First-principles data

Al2HfO5 (C2/c) by PBE0+SOC -> calculated bandgap energy 6.5 eV
Na2CrRh2Se6 (C2/m) by DFT-HSE06 -> calculated bandgap energy 0.0 eV
KNaNpSe3 (P2_1/m) by r2SCAN+rVV10 -> calculated bandgap energy 0.9 eV
Mn2Zn5 (C2/c) by DFT-r2SCAN (remark: not the ground state) -> calculated bandgap energy 0.0 eV
InGaP2 (P3m1) by DFT-HSE06 -> calculated bandgap energy 1.3 eV; vs experiment: InGaP2 (phase not stated): band gap 1.83 eV (p-type)
Na2Co(NO3)4 (P2_1/c) by DFT-HSE06 -> calculated bandgap energy 5.1 eV
BaN2 (C2/c), no spin by DFT-r2SCAN -> calculated bandgap energy 0.0 eV
NaLiSrZnAs2 (P3m1) by G0W0 with spin-orbit coupling -> calculated bandgap energy 0.8 eV
Sc2Ge2TeF13 (P-1), start: HSE06 by GW (G₀W₀@HSE06) -> calculated bandgap energy 4.4 eV
Ag2HgBr4 (silver tetrabromomercurate) (I-42m) by HISS -> calculated bandgap energy 2.8 eV
Ba2LaNb5O15 (P4/mbm) by DFT-HSE06 -> calculated bandgap energy 0.0 eV
BaIrSiO6 (P312) by DFT-HSE06 (remark: doubtful) -> calculated bandgap energy 0.9 eV